compound; space group; method; result
C12H12Cl3NO2; P-1; r2SCAN+rVV10; "nearest-neighbour bond length d(C–H) 1.08 angstrom; nearest-neighbour bond length d(C–O) 1.21 angstrom; minimum C–C interatomic distance 1.34 angstrom; nearest-neighbour bond length d(C–N) 1.35 angstrom; nearest-neighbour bond length d(C–Cl) 1.70 angstrom"
AgGaSiS4; I-4; DFT (r2SCAN); "nearest-neighbour bond length d(Si–S) 2.13 angstrom; nearest-neighbour bond length d(Ga–S) 2.29 angstrom; nearest-neighbour bond length d(Ag–S) 2.55 angstrom"
Cu2SiP2; I-42d; DFT (r2SCAN); "nearest-neighbour bond length d(Si–P) 2.24 angstrom; nearest-neighbour bond length d(Cu–P) 2.28 angstrom"
Y3ScRh4; P4/mmm; DFT (r2SCAN); "nearest-neighbour bond length d(Sc–Rh) 2.82 angstrom; nearest-neighbour bond length d(Y–Rh) 2.94 angstrom"
Ca2Pd4Sb3; Cmce; DFT (r2SCAN); "nearest-neighbour bond length d(Pd–Sb) 2.69 angstrom; nearest-neighbour bond length d(Ca–Pd) 3.03 angstrom"
Y3MnAl3Si2; P-62m; DFT (r2SCAN); "nearest-neighbour bond length d(Mn–Al) 2.68 angstrom; nearest-neighbour bond length d(Al–Si) 2.70 angstrom; nearest-neighbour bond length d(Y–Mn) 2.87 angstrom"
AgZnF6; P-31c; DFT (r2SCAN); "nearest-neighbour bond length d(Zn–F) 1.99 angstrom; nearest-neighbour bond length d(Ag–F) 2.00 angstrom"
Sc2TiNi2; Immm; DFT (r2SCAN); "minimum Ni–Ni interatomic distance 2.37 angstrom; nearest-neighbour bond length d(Ti–Ni) 2.45 angstrom; nearest-neighbour bond length d(Sc–Ni) 2.77 angstrom"